First-principles data

According to PET-OMat-S (machine-learned potential), cubic Al$_4$N$_3$P (P$\bar{4}$3m) has a unit cell volume of 102.8 Å³ and a number of formula units Z of 1.
At the r2SCAN meta-GGA level, orthorhombic Y$_2$Mg$_2$In (Cmmm) shows a unit-cell volume (10 atoms) of 261.2 Å³ and a volume per atom of 26.12 Å³.
According to r2SCAN meta-GGA, Hf₅ZnB₈ (Pmmm, No. 47) has a unit cell volume of 153.6 Å³ and a number of formula units Z of 1.
At the DFT (PBEsol) level, tetragonal CsNa$_2$VSe$_4$ (I$\bar{4}$2m) shows a unit cell volume of 494.5 Å³, a number of formula units Z of 2 and a volume per atom of 30.91 Å³.
According to DFT (PBEsol), Hf3SnO8 (R-3m) has a cell volume (hexagonal axes, Z = 3) of 383.9 Å³ and a volume per atom of 10.66 Å³.
At the MACE-MPA-0 (machine-learned potential) level, BiRuO3 (R3c) shows a cell volume (hexagonal axes, 30 atoms) of 383.5 Å³ and a volume per atom of 12.78 Å³.
At the PET-OMAD-S (machine-learned potential) level, trigonal GaAlP$_2$ (P3m1) shows a conventional cell volume of 81.21 Å³ and a number of formula units Z of 1.
According to SCAN, NbNi4Al5 (P4/mmm) has a unit cell volume of 125.6 Å³ and a number of formula units Z of 1.
At the r2SCAN meta-GGA level, orthorhombic TlHgF$_3$ (Pnma) shows a unit cell volume of 358.2 Å³ and a number of atoms in the cell of 20.
According to SOGGA11-X, rhombohedral CdGaAsS (R3m) has a volume of the conventional unit cell (hexagonal axes) of 290.5 Å³ and a number of atoms in the cell of 12.
According to DFT-LDA, orthorhombic LaPO$_4$ (Cmcm) has a unit cell volume of 268.1 Å³, a number of formula units Z of 4 and a volume per atom of 11.17 Å³.
According to HISS, tetragonal Mg$_7$CuO$_8$ (P4/mmm) has a unit-cell volume (Z = 1) of 147.2 Å³.
According to r2SCAN meta-GGA, cubic GaRhCl$_6$ (P4$_3$32) has a volume of the unit cell of 962.6 Å³ and a number of atoms in the cell of 32.
According to DFT (PBEsol), rhombohedral Ru$_4$GaGe$_3$ (R3) has a unit cell volume (hexagonal axes, Z = 3) of 335.8 Å³.
According to DFT (PBE), tetragonal MgZn$_3$Sb$_2$S (P4/mmm) has a unit-cell volume (7 atoms) of 173.1 Å³.
At the PET-MAD-S 1.6 (machine-learned potential) level, cubic ScCuPb (F$\bar{4}$3m) shows a volume of the unit cell of 249.6 Å³ and a number of atoms in the cell of 12.
According to DFT (PBEsol), CaWMnP₂ (I-4m2, No. 119) has a volume of the conventional unit cell of 161.7 Å³ and a number of formula units Z of 2.
According to PBE+D3(BJ), Sc₄SSeTe₄ (C2/m, monoclinic) has a cell volume of 501.5 Å³ and a number of atoms in the cell of 20.
According to r²SCAN+U, Ac2FeAlO6 (R-3) has a volume of the unit cell (hexagonal axes) of 362.7 Å³ and a number of atoms in the cell of 30.
At the PET-OMat-S (machine-learned potential) level, Cu2GeSe3 (Fdd2) shows a unit cell volume of 2140 Å³ and a number of atoms in the cell of 96.
At the MEAM (force field) level, MnFe4Ni5 (P4/m) shows a conventional cell volume of 115.4 Å³ and a number of formula units Z of 1.
At the rev-vdW-DF2 level, SnReSe4 (P-6m2) shows a conventional cell volume (Z = 1) of 137.7 Å³.
According to DFT-LDA, LiZrSe2 (P-3m1) has a volume of the conventional unit cell (4 atoms) of 75.16 Å³ and a volume per atom of 18.79 Å³.
At the DFT (PBE) level, dolomite-type TmCr(BO$_3$)$_2$ shows a conventional cell volume (hexagonal axes, 30 atoms) of 305.4 Å³ and a volume per atom of 10.18 Å³.
At the DFT-LDA level, tetragonal Al$_2$SbBi (P$\bar{4}$m2) shows a volume of the unit cell (4 atoms) of 118.7 Å³.
According to r²SCAN+rVV10, trigonal PbBiSbO$_6$ (P312) has a volume of the conventional unit cell of 127.1 Å³ and a number of formula units Z of 1.
At the MACE-MPA-0 (machine-learned potential) level, orthorhombic CdSnZn$_2$O$_4$ (Pmm2) (remark: doubtful: it relaxed to a cell whose proportions differ from the given one's by over 8%) shows a volume of the conventional unit cell of 154.5 Å³ and a number of formula units Z of 1.
At the r2SCAN meta-GGA level, LiAg16Hg6RuSi8O32 (P1) shows a volume of the conventional unit cell (Z = 1) of 887.7 Å³.
At the r2SCAN meta-GGA level, CsNaLi2(N3)4 (C2/m) shows a volume of the unit cell (32 atoms) of 470.4 Å³.
At the r²SCAN+rVV10 level, monoclinic SiGe$_9$ (Cm) shows a volume of the conventional unit cell (20 atoms) of 446.0 Å³ and a volume per atom of 22.30 Å³.
According to r²SCAN+rVV10, rhombohedral AgNO$_3$ (R3c) has a conventional cell volume (hexagonal axes, 30 atoms) of 360.0 Å³.
At the PET-OMat-S (machine-learned potential) level, hexagonal Au$_3$Ag$_3$Sn$_2$ (P$\bar{6}$m2) shows a unit cell volume (8 atoms) of 156.7 Å³.